Simulation summary

Within PBE+D3(BJ), Ga2SeS (space group #187) is found to have a cell volume (8 atoms) of 182.8 Å³.
Within PBEsol, InGaP2 (space group #8) is found to have a cell volume of 362.3 Å³ and a number of formula units Z of 4.
Within r2SCAN+rVV10, γ-lithium tetrathiophosphate is found to have a cell volume (16 atoms) of 309.6 Å³.
Within PBEsol, reidite (zirconium(IV) silicate) is found to have a cell volume (24 atoms) of 234.6 Å³.